Calculated properties

crystal; symmetry; functional; result
C3 Sc4; R-3m, #166; DFT (r2SCAN); unit cell volume (hexagonal axes, 21 atoms) 304.9 Å³
B2 Ni3 Y1; P6/mmm, #191; SevenNet-0 (machine-learned potential); "unit cell volume 66.58 Å³; number of atoms in the cell 6"
Ge1 La1 Ni1; P4/nmm, #129; r2SCAN+rVV10; "unit cell volume 123.6 Å³; number of atoms in the cell 6; volume per atom 20.60 Å³"
Au1 Cu1; P-6m2, #187; DFT (r2SCAN); "unit cell volume 29.73 Å³; number of formula units Z 1"